Calculated properties

## Cr3BO6 (Pnma)
r2SCAN+U results
m_h* (∥ a): 13 m_e
effective mass of holes in the c direction: 38 m_e
b-axis hole effective mass: 42 m_e

## CuP4N7 (Pmn2_1)
DFT-r2SCAN results
b-axis hole effective mass: 1.0 m_e
m_h* (∥ a): 22 m_e

## Li3FeV(PO4)2(OH)2 (P1)
r2SCAN+U results
hole mass 6° off the c-axis: 13 m_e

## BaCuScTeS2 (Cmcm)
r2SCAN+rVV10 results
m_h* (∥ a): 0.20 m_e
effective mass of holes in the c direction: 0.68 m_e
b-axis hole effective mass: 7.0 m_e

## La2O2S (P6_3/mmc)
DFT-r2SCAN results
in-plane (ab) hole effective mass: 1.5 m_e
effective mass of holes in the c direction: 3.7 m_e

## Sr3Pm2UP6 (C2/m)
r2SCAN+rVV10 results
hole effective mass perpendicular to the bc plane: 0.77 m_e
b-axis hole effective mass: 1.6 m_e
effective mass of holes in the c direction: 1.9 m_e

## Ag2TiF7 (C2/c)
DFT-r2SCAN results
m_h* (∥ a): 2.6 m_e
b-axis hole effective mass: 4.9 m_e

## BaMgHgCl6 (P312)
r2SCAN+rVV10 results
in-plane (ab) hole effective mass: 4.2 m_e
effective mass of holes in the c direction: 6.4 m_e

## Cs2RbKV2O7 (C2/m)
DFT-r2SCAN results
hole effective mass at 18° from the a axis: 6.9 m_e
b-axis hole effective mass: 21 m_e
m_h* (18° from c*): 39 m_e

## CaWO4 (I4_1/amd)
DFT-r2SCAN results
in-plane (ab) hole effective mass: 5.4 m_e
effective mass of holes in the c direction: 7.1 m_e

## Ra2BiAmO6 (C2/m)
DFT-r2SCAN results
m_h* (9° from c*): 0.71 m_e
b-axis hole effective mass: 0.80 m_e
hole effective mass at 9° from the a axis: 0.88 m_e

## La2Bi2Ti3O12 (Fmm2)
DFT-r2SCAN results
m_h* (∥ a): 1.6 m_e
effective mass of holes in the c direction: 1.7 m_e

## LaCe2O4I (P4/mmm)
r2SCAN+U results
in-plane (ab) hole effective mass: 4.3 m_e

## Ba2CuScO4 (P4/mmm)
DFT-r2SCAN results
in-plane (ab) hole effective mass: 5.3 m_e
effective mass of holes in the c direction: 2.7 m_e

## H3O2 (C2/c)
r2SCAN+rVV10 results
hole mass 3° off the c-axis: 3.5 m_e
b-axis hole effective mass: 24 m_e

## C7H10N2O5 (P2_1)
r2SCAN+rVV10 results
m_h* (∥ a): 3.0 m_e
b-axis hole effective mass: 3.9 m_e

## Rb2BaPa2S7 (I4/mmm)
r2SCAN+rVV10 results
in-plane (ab) hole effective mass: 1.1 m_e
effective mass of holes in the c direction: 5.5 m_e

## phenakite-type Li2SeO4
DFT-r2SCAN results
in-plane (ab) hole effective mass: 7.8 m_e
effective mass of holes in the c direction: 9.9 m_e

## TlCaCo2Br8 (P-1)
r2SCAN+U+rVV10 results
effective mass of holes at an angle of 16° to [11−1]: 2.9 m_e
effective mass of holes at 22° to the ac-plane normal: 8.5 m_e
hole effective mass at 17° from the a axis: 20 m_e

## NH4CdBr3 (Pnma)
r2SCAN+rVV10 results
m_h* (∥ a): 1.3 m_e
b-axis hole effective mass: 1.9 m_e
effective mass of holes in the c direction: 16 m_e

## BaTi(AsO4)2 (C2/m)
DFT-r2SCAN results
b-axis hole effective mass: 1.5 m_e
effective mass of holes at an angle of 13° to [10−1]: 2.1 m_e
effective mass of holes at an angle of 9° to [101]: 28 m_e

## CaWN3 (C2/m)
DFT-r2SCAN results
hole effective mass at 2° from the a axis: 0.94 m_e
b-axis hole effective mass: 4.0 m_e
m_h* (2° from c*): 13 m_e

## BiO(NO3) (Aem2)
r2SCAN+rVV10 results
b-axis hole effective mass: 1.9 m_e
effective mass of holes in the c direction: 6.4 m_e
m_h* (∥ a): 33 m_e

## C8H7KO2Se (P21/c)
r2SCAN+rVV10 results
b-axis hole effective mass: 4.8 m_e
m_h* (2° from c*): 6.6 m_e
hole effective mass at 2° from the a axis: 9.0 m_e